Computed values

[optB88-vdW] cobalt digermanide (Fm-3m): volume of the conventional unit cell = 182.9 Å³, number of atoms in the cell = 12, volume per atom = 15.24 Å³
[r²SCAN] ordered AlAs0.5Sb0.5 (P-4m2): volume of the conventional unit cell (4 atoms) = 104.3 Å³
[HSEsol] In2Zr3Si (P4/mmm): volume of the conventional unit cell = 119.1 Å³, number of atoms in the cell = 6, volume per atom = 19.85 Å³
[r²SCAN+rVV10] BiSc6Sb2Te3 (C2/m): volume of the conventional unit cell (24 atoms) = 611.5 Å³
[SevenNet-l3i5 (machine-learned potential)] MoZrTe8 (P422): volume of the conventional unit cell = 309.9 Å³, number of formula units Z = 1
[r²SCAN+rVV10] Bi2OSe2 (P4/nmm): volume of the conventional unit cell (Z = 2) = 239.3 Å³
[LDA] hcp aluminium (P6_3/mmc): volume of the conventional unit cell (2 atoms) = 32.08 Å³
[LDA] RuFe3Si4 (Im-3m): volume of the conventional unit cell = 169.7 Å³, number of formula units Z = 2, volume per atom = 10.61 Å³
[r²SCAN+rVV10] strontium monoxide (P4/nmm): volume of the conventional unit cell (4 atoms) = 65.05 Å³, volume per atom = 16.26 Å³
[r²SCAN] BiRbKCsF6 (R3): volume of the conventional unit cell (hexagonal axes) = 645.3 Å³, number of formula units Z = 3
[r²SCAN-L] tau-manganese aluminum: volume of the conventional unit cell = 26.14 Å³, number of formula units Z = 1
[PET-OMat-S (machine-learned potential)] Fe5Co2PdNi2 (P4/mmm): volume of the conventional unit cell = 119.9 Å³, number of formula units Z = 1
[GGA-PBEsol] RuVO4 (Cmmm): volume of the conventional unit cell = 119.0 Å³, number of formula units Z = 2, volume per atom = 9.917 Å³
[r²SCAN] L10 PdMn (P4/mmm): volume of the conventional unit cell = 29.38 Å³, number of atoms in the cell = 2
[r²SCAN] Rh3SrSb2 (C2/m): volume of the conventional unit cell (36 atoms) = 726.8 Å³
[PBE+D3(BJ)] MgTeO (R3): volume of the conventional unit cell (hexagonal axes, 36 atoms) = 605.4 Å³
[r²SCAN+D3(BJ)-ATM] ScNa2PS4 (P2/m): volume of the conventional unit cell = 152.6 Å³, number of atoms in the cell = 8, volume per atom = 19.08 Å³
[GGA-PBEsol] Au4Hf (I4/m): volume of the conventional unit cell (10 atoms) = 173.8 Å³
[PET-OMAD-S (machine-learned potential)] PtIr (I4_1/amd): volume of the conventional unit cell = 116.1 Å³, number of formula units Z = 4
[GGA-PBEsol] BiPb6Ca3Sb2 (C2/m): volume of the conventional unit cell (Z = 2) = 684.2 Å³
[r²SCAN] rhombohedral praseodymium orthoaluminate: volume of the conventional unit cell (hexagonal axes) = 322.5 Å³, number of formula units Z = 6
[r²SCAN+rVV10] ZrAs2Se5 (P-1): volume of the conventional unit cell = 1676 Å³, number of formula units Z = 8
[GGA-PBEsol] Ga3InP2Sb2 (Amm2): volume of the conventional unit cell (16 atoms) = 407.7 Å³, volume per atom = 25.48 Å³
[PET-OMAD-S (machine-learned potential)] GaHg2CuS4 (I-4): volume of the conventional unit cell = 343.5 Å³, number of formula units Z = 2
[PET-MAD-S 1.6 (machine-learned potential)] Al3V2 (C2/m): volume of the conventional unit cell = 144.7 Å³, number of atoms in the cell = 10
[r²SCAN] HfLiCsF6 (P312): volume of the conventional unit cell (Z = 1) = 166.7 Å³, volume per atom = 18.52 Å³
[PET-OMat-S+D3(BJ) (machine-learned potential)] ZrSnS4 (P-3m1): volume of the conventional unit cell = 133.2 Å³, number of atoms in the cell = 6
[MACE-MPA-0 (machine-learned potential)] ordered Mg0.5Zn0.5S (R3m): volume of the conventional unit cell (hexagonal axes) = 260.4 Å³, number of atoms in the cell = 12, volume per atom = 21.70 Å³
[r²SCAN] NbVO4 (Cmmm): volume of the conventional unit cell (Z = 2) = 132.5 Å³
[r²SCAN] Au2Mn2OS3 (P-6m2): volume of the conventional unit cell (16 atoms) = 282.7 Å³
[r²SCAN] PdMnSi (P-62m): volume of the conventional unit cell (9 atoms) = 128.6 Å³
[r²SCAN] ThIrP (I41md): volume of the conventional unit cell = 240.6 Å³, number of atoms in the cell = 12